In2Se3 (Imm2), electrons; HSE06 + spin-orbit coupling; maximum S²σ/τ at 300 K 1.5 ×10¹⁰ W/(m K² s); maximum S²σ/τ at 600 K 4.1 ×10¹⁰ W/(m K² s); maximum S²σ/τ at 900 K 7.4 ×10¹⁰ W/(m K² s)
triclinic C₁₈H₃₆Cl₄N₈O₆Pt (No. 2); r²SCAN+rVV10; distance between the nearest platinum and chlorine atoms 2.32 Å
orthorhombic Cd₃MgS₂Se₂ (No. 35); GGA-PBEsol; polycrystalline longitudinal elastic wave velocity vl 4.045 km/s; vt (polycrystal) 1.859 km/s; ΘD (elastic) 211.0 K
monoclinic AsRaRbS₄ (No. 11); r²SCAN+rVV10; average atomic basin volume of rubidium from Bader analysis 29.2 Å3; average atomic basin volume of radium from Bader analysis 30.3 Å3; average atomic basin volume of arsenic from Bader analysis 14.0 Å3; average atomic basin volume of sulfur from Bader analysis 34.2 Å3
SrAl4O7 (C2/c), (100) surface, ending in half a plane of SrO over AlO2; r²SCAN; specific surface energy 1.26 J/m2
monoclinic Hg₄O₈STe (No. 3); r²SCAN+D3(BJ); formation energy per atom -0.88 eV per atom
orthorhombic MnPt₂Sc (No. 47); r²SCAN; 3d-projected electron count per Sc site in the occupied bands 1.9; EF-referenced center of mass of the occupied Sc 3d partial DOS -3.08 eV; 3d-projected electron count per Mn site in the occupied bands 5.4; EF-referenced center of mass of the occupied Mn 3d partial DOS -3.58 eV; 5d-projected electron count per Pt site in the occupied bands 9.1; EF-referenced center of mass of the occupied Pt 5d partial DOS -3.76 eV
tetragonal CCo₂MgRu (No. 123), ε_biax = +1.5% in the (001) plane; DFT-LDA (remark: doubtful); strain energy per atom 7.938 meV atom⁻¹; half-trace of the in-plane stress tensor (compression negative) 7.113 GPa
triclinic C₁₄H₁₄Cl₂ZnN₂O (No. 2), in the unit cell of C₁₄H₁₄Cl₂HgN₂O; rVV10; calculated electronic band gap 1.90 eV
NiPtF2 (R-3m); r²SCAN+rVV10; V/N 14.2 Å3/atom
tetragonal ReTa₂W₂ (No. 107); PET-OMAD-S (machine-learned potential); minimum optical phonon frequency ω_min at the Γ point (imaginary modes negative) 100.7 cm⁻¹
C2H4Sb4 (P21/c); r²SCAN+D3(BJ); calculated electronic band gap 0.00 eV